DFT results

| crystal | space group | theory | remark | result |
|---|---|---|---|---|
| tetragonal BaAl₂AgSi | I4mm, tetragonal | DFT-PBEsol | - | volume of the conventional unit cell (Z = 2) 214.8 Å³ |
| tetragonal YAu₂Mg₂ | I4/mmm, tetragonal | DFT (LDA) | - | volume of the unit cell (Z = 2) 202.3 Å³ |
| orthorhombic MoTi₃V₂N₆ | Pmm2, orthorhombic | MACE-MPA-0 (machine-learned potential) | - | cell volume (12 atoms) 112.2 Å³ |
| monoclinic La₂ZnHgHf₂As₆ | Pm, monoclinic | DFT-PBEsol | - | cell volume 268.0 Å³; number of formula units Z 1 |
| cubic Ir₃Sn₃Ge₄ | Im-3m, cubic | DFT-r2SCAN | - | cell volume V 734.0 Å³; number of atoms in the cell 40 |
| monoclinic Fe₃AsO₆ | Cm, monoclinic | r2SCAN+U | - | unit cell volume (Z = 2) 300.4 Å³; volume per atom 15.02 Å³ |
| cubic Pb₅O₄ | F-43m, cubic | r2SCAN+rVV10 | - | conventional cell volume 990.0 Å³; number of formula units Z 4; volume per atom 27.50 Å³ |
| monoclinic AuGeSb | C2, monoclinic | r2SCAN+rVV10 | - | unit cell volume 291.8 Å³; number of atoms in the cell 12 |
| monoclinic CuHg₂BSe₄ | C2, monoclinic | DFT-PBEsol | - | cell volume V 351.0 Å³; number of formula units Z 2 |
| monoclinic InGa₄AlSb₆ | Cm, monoclinic | PET-OMAD-S (machine-learned potential) | - | unit cell volume (24 atoms) 710.3 Å³; volume per atom 29.59 Å³ |
| monoclinic Ge₄SSe₂Te | Pm, monoclinic | rev-vdW-DF2 | - | volume of the conventional unit cell (8 atoms) 193.0 Å³ |
| triclinic Sr₄Hf₃SnO₁₂ | P-1, triclinic | DFT-r2SCAN | - | cell volume V (Z = 1) 271.0 Å³; volume per atom 13.55 Å³ |
| cubic La₆V₂₃C | Fm-3m, cubic | DFT-PBE | - | unit cell volume 2058 Å³; number of atoms in the cell 120; volume per atom 17.15 Å³ |
| rhombohedral Ge₄STe₃ | R-3m, rhombohedral | DFT (LDA) | - | cell volume V (hexagonal axes, 24 atoms) 566.4 Å³ |
| MgAu2Se4 | I41/a | MACE-MPA-0 (machine-learned potential) | - | cell volume 648.5 Å³; number of formula units Z 4 |
| orthorhombic ZnAl₂O₄ | Cmcm, orthorhombic | r2SCAN+D3(BJ)-ATM | - | cell volume V 240.3 Å³; number of formula units Z 4; volume per atom 8.583 Å³ |
| Mg2Cd3Se5 | Cmc21 | DFT-r2SCAN | - | volume of the unit cell 1112 Å³; number of formula units Z 4; volume per atom 27.79 Å³ |
| tetragonal Ca₄Sb₂S | I-42d, tetragonal | DFT-PBEsol | - | unit cell volume (28 atoms) 765.9 Å³; volume per atom 27.36 Å³ |
| monoclinic ScAl₂In₃N₆ | C2/m, monoclinic | PET-MAD-S 1.6 (machine-learned potential) | - | unit cell volume 261.7 Å³; number of atoms in the cell 24; volume per atom 10.90 Å³ |
| monoclinic HfTiSnS₆ | Cm, monoclinic | PET-MAD-S 1.6+D3(BJ) (machine-learned potential) | - | unit cell volume (18 atoms) 387.7 Å³ |
| triclinic Si₂(NH₃)NH₃Cl₁₀ | P1, triclinic | r2SCAN+D4 | - | unit cell volume (Z = 1) 420.6 Å³ |
| orthorhombic Bi₃Sb₂Se | Immm, orthorhombic | optB88-vdW | - | cell volume (12 atoms) 392.5 Å³; volume per atom 32.71 Å³ |
| orthorhombic Cs₂AgBi | Cmcm, orthorhombic | SevenNet-0 (machine-learned potential) | doubtful: it relaxed to a cell whose proportions differ from the given one's by over 8% | unit cell volume 736.6 Å³; number of formula units Z 4; volume per atom 46.04 Å³ |
| tetragonal V₄FeNi | P4/mmm, tetragonal | DFT-r2SCAN | doubtful | unit cell volume 76.55 Å³; number of formula units Z 1 |
| TaMoCo6 | P-6m2 | DFT-r2SCAN | - | cell volume V 91.18 Å³; number of formula units Z 1; volume per atom 11.40 Å³ |
| antifluorite Mg₂Si | - | BLYP+D3(BJ) | - | cell volume 243.7 Å³; number of formula units Z 4; volume per atom 20.31 Å³ |
| monoclinic Bi₂TeSSe | Pm, monoclinic | RPBE+D3 | - | conventional cell volume (Z = 2) 305.0 Å³; volume per atom 30.50 Å³ |
| Mn2Fe2Zn | P4/nmm | DFT-r2SCAN | - | cell volume (10 atoms) 130.2 Å³ |
| tetragonal Li₂MnSiO₄ | I-42m, tetragonal | r2SCAN+U | - | unit cell volume 166.2 Å³; number of atoms in the cell 16 |
| triclinic Fe₂(O₂)(P₂O₇) | P-1, triclinic | r2SCAN+U | - | unit cell volume 191.5 Å³; number of atoms in the cell 13 |
| cubic LiVRhGa | F-43m, cubic | DFT-r2SCAN | - | unit cell volume (Z = 4) 207.8 Å³; volume per atom 12.99 Å³ |
| trigonal HfZr₃CN₃ | P3m1, trigonal | DFT-r2SCAN | - | volume of the unit cell (Z = 1) 97.52 Å³ |